Calculated properties

crystal & symmetry & theory & remark & formation energy per atom [eV/atom] \\
\hline
In₅AlP₂As₄ & R3, #146 & MACE-MPA-0 (machine-learned potential) & - & -0.29 \\
HfTiZr₂Pt₂Si₆ & Cm, #8 & SevenNet-l3i5 (machine-learned potential) & - & -0.68 \\
NiSb₁₅Si₁₆Te₄₈ & R3, #146 & r2SCAN+rVV10 & - & -0.13 \\
Fe₃PbSb₂ & P-6m2, #187 & r2SCAN & - & 0.19 \\
HfRu₂Se₆ & Pm, #6 & r2SCAN+rVV10 & - & -0.83 \\
Al₆O & R-3m, #166 & HSE06 & - & -0.48 \\
Rb₄KAg₃F₁₂ & I4/mmm, #139 & r2SCAN & - & -2.20 \\
LaRuSi & P4/nmm, #129 & r2SCAN+rVV10 & - & -0.84 \\
Ga2AlSbTe3 & Cm & PET-OMAD-S (machine-learned potential) & - & -0.24 \\
Sn₅SSe₃Te & R3m, #160 & LDA & - & -0.47 \\
chalcopyrite lithium gallium telluride & - & HSE06+D3 & - & -0.71 \\
Pd₆AuIn & P-6m2, #187 & r2SCAN & - & -0.27 \\
K₂SeI₄ & I4/mmm, #139 & PBEsol & - & -1.01 \\
Rh₃Al₅ & P4mm, #99 & WC & doubtful: it includes the strain energy of another functional's geometry & -0.50 \\
MgCd₆S₇ & R3m, #160 & HSE06 & - & -0.86 \\
Mg4Pd5Ag & P4/mmm & r2SCAN & - & -0.61 \\
Mg₁₄ZnSn & P-6m2, #187 & r2SCAN & - & -0.02 \\
ZnIn3AsSe4 & R3m & r2SCAN+rVV10 & - & -0.64 \\
RbPu₂Cl₅ & I4/mcm, #140 & r2SCAN+U & - & -2.31 \\
Y₂Zn₂Cd & P4/mbm, #127 & PBEsol & - & -0.37 \\
Ca₂ZnSn₃ & P6₃/mmc, #194 & r2SCAN & - & -0.54 \\
Na₃Fe₂SnO₆ & C2, #5 & r2SCAN+U & - & -1.84 \\
PuRhB₄ & Pbam, #55 & r2SCAN & - & -0.58 \\
Ta3NbRu2 & P-1 & r2SCAN & - & -0.31 \\
Sc₂MnRh₃ & Cmmm, #65 & PET-OMat-S (machine-learned potential) & - & -0.74 \\
KHg2F7 & Cmmm & r2SCAN & - & -1.60 \\
InLaGa & P-62m & r2SCAN & - & -0.67 \\
Ho₄BS₃ & Cmmm, #65 & r2SCAN & - & -1.90 \\
La₅Pt₂O₁₂ & C2/m, #12 & r2SCAN & - & -2.72 \\
RbCd4P3 & R-3m & r2SCANh & - & -0.31 \\
bismuth zinc oxyborate & Pba2, #32 & SCAN & - & -1.88 \\
Ca₄SnO₅ & C2/m, #12 & r2SCAN & - & -2.82 \\